First-principles data

Formula & Symmetry & Theory & Result \\
\hline
rhombohedral SiSe & No. 160 & optB86b-vdW & cell volume V (hexagonal axes, Z = 3) 126.1 Å³ \\
In4PBiSb2 & Amm2 & AM05 & unit cell volume (16 atoms) 540.0 Å³ \\
tetragonal CaSrS$_{6}$ & No. 81 & DFT-HSE06 & unit cell volume 171.8 Å³; number of atoms in the cell 8 \\
monoclinic Hg$_{4}$Ca$_{3}$SrBa$_{2}$ & No. 6 & DFT-PBEsol & unit cell volume 342.5 Å³; number of formula units Z 1 \\